m-MgB$_{12}$C$_{2}$, T/K = 600 | DFT-r2SCAN | cubic force at classical thermal amplitudes (% of harmonic) 15 | percentage contribution of four-phonon processes to the scattering of heat-carrying phonons 5 | 100 × κ$_{C}$/(κ$_{P}$ + κ$_{C}$) 7
Ag1 Pd1 S3 Sb1 (P2$_{1}$2$_{1}$2$_{1}$, no. 19) | DFT-r2SCAN | mean Bader effective charge Q$_{B}$ of Ag 0.45 e | mean Bader effective charge Q$_{B}$ of Pd 0.35 e | mean Bader effective charge Q$_{B}$ of Sb 1.21 e | mean Bader effective charge Q$_{B}$ of S -0.67 e
Au1 Ba2 Bi3 Pd4 (P$\bar{4}$m2, no. 115) | r2SCAN+rVV10 | density ρ 10.1 g/cm3
Ga1 Na1 Te2 (I4/mcm, no. 140) | r2SCAN+rVV10 | net magnetization 0.00 μB/atom
Ca4 N5 Tc1 (I4, no. 79) | DFT-r2SCAN | formation energy -0.92 eV/atom
Ga1 K1 Sb4 (Pnma, no. 62) | AMSET without the carriers' screening of phonons (r2SCAN's bands fitted to HSE06's, with spin-orbit coupling) | thermoelectric power from AMSET for 10¹⁹ electrons/cm³ at 900 K -328 μV K⁻¹ | inverse electron lifetime due to polar phonons in the impurity-free crystal at 900 K 58.4 per ps
Cu1 Sb1 Sr1 (P6$_{3}$/mmc, no. 194) | DFT-r2SCAN | net magnetization 0.00 μB/atom
kagome Fe3Sn2 (R-3m), u: 6.6, j: 1.0, double counting: fixed, bands: r2scan, kelvin: 600 | r2SCAN+DMFT at 600 K with U = 6.6 eV, J = 1 eV and a fixed double counting, paramagnetic | PM-state E$_{gap}$ (DMFT) 0.0 eV | largest persistent on-site moment along one axis in the paramagnetic DMFT solution 1.92 μB | largest unscreened (instantaneous) local moment along one axis within DMFT 2.424 μB
Ag2 Cd1 Si1 Te4 (I$\bar{4}$2m, no. 121), F dopant on a Te site | r2SCAN+rVV10 with HSE06 band edges (remark: further charges may be stable) | (+1/-1) charge transition level above the VBM 0.96 eV | (+1/-1) charge transition level below the CBM 0.15 eV
Al6 Ir1 Ni3 Pt2 (Amm2, no. 38) | MS-B86bl | DOS within ~0.4 eV of E$_{F}$ 0.400 states/eV per atom
Ge2 Li1 Mn1 O6 (C2/c, no. 15) | r2SCAN+U | net magnetization 0.00 μB/atom
O8 W3 Zn2 (R3m, no. 160) | r2SCAN+U | net magnetization 0.00 μB/atom
amorphous AlNbO4 on monolayer WSe2 | r2SCAN with hybrid band edges (remark: a learned potential made the glass; this method failed its lab check) | valence band discontinuity (barrier for holes) 3.961 eV
platinum tetrafluoride (Fdd2, no. 43) | DFT-r2SCAN | hydrostatic pressure coefficient of the energy gap 23.8 meV/GPa | theoretical volume deformation potential of the band gap a$_{V}$ -0.86 eV | theoretical rate of change of the minimum vertical gap with the natural logarithm of volume -0.95 eV | bulk modulus B 35.9 GPa
MoWCo8Pt2 (P-4m2), 1 + 1 superlattice | EAM (force field) | Voigt–Reuss–Hill shear modulus 76.50 GPa | modulus of elasticity (Hill average) 205.5 GPa | Poisson's ratio from the Hill-averaged bulk and shear moduli 0.343 | longitudinal acoustic velocity (polycrystalline average) 5.050 km s⁻¹ | shear sound speed (polycrystalline) 2.468 km s⁻¹ | Debye temperature from elastic constants 354.9 K
Ni2 Sn2 Y1 (C2/m, no. 12) | DFT-r2SCAN | small-sphere absorption in water over the 400–700 nm range 16 μm²/μm³ | small-sphere absorption in water over the 700–1350 nm range 8.9 μm²/μm³
Ga3 La1 O7 Sr1 (Cmm2, no. 35), Ga vacancy defect, crystallographic site 4e, x/a = 0, y/b = 0.36, z/c = 0.54 | r2SCAN with HSE06 band edges | (+3/+2) charge transition level above the VBM 0.36 eV | (+3/+2) charge transition level below the CBM 4.69 eV | (+2/+1) charge transition level above the VBM 0.98 eV | (+2/+1) charge transition level below the CBM 4.06 eV | (+1/0) charge transition level above the VBM 1.92 eV | (+1/0) charge transition level below the CBM 3.12 eV
L12 TiCo$_{3}$ (Pm$\bar{3}$m, no. 221) | MACE-MPA-0 (machine-learned potential) | lowest optical phonon frequency at Γ (imaginary shown as negative) 155.5 cm-1
PbClI (Pnma) | DFT (LDA) | theoretical min. direct gap 2.623 eV
Mn1 O4 Ru1 (I4$_{1}$md, no. 109) | r2SCAN+U | bulk modulus B 201 GPa
Au3 Ba2 In4 Sb1 (P$\bar{4}$m2, no. 115) | DFT-r2SCAN | 5p-projected electron count per In site in the occupied bands 2.3 | DOS-weighted average of E − E$_{F}$ over occupied In 5p states -2.80 eV | 5s-projected electron count per Sb site in the occupied bands 1.6 | DOS-weighted average of E − E$_{F}$ over occupied Sb 5s states -9.43 eV | 5p-projected electron count per Sb site in the occupied bands 3.6 | DOS-weighted average of E − E$_{F}$ over occupied Sb 5p states -3.28 eV
Al2(CN2)3 (R-3c) | DFT-HSE06 | theoretical min. direct gap 4.21 eV | bandgap calculated with spin–orbit coupling (SOC) 4.18 eV
Cu3 Mn1 Pt4 (I4/mmm, no. 139) | r2SCAN with spin–orbit coupling | orbital moment of Pt for a-axis magnetisation -0.004 μB
C1 Ni1 Sr1 (P4/nmm, no. 129) | r2SCAN+rVV10 | layer thickness d (between outermost atomic centres) 4.98 Å | strain ε of the layer when freed from the bulk -0.4 % | bulk interlayer spacing 8.77 Å | shortest interatomic distance between layers 4.47 Å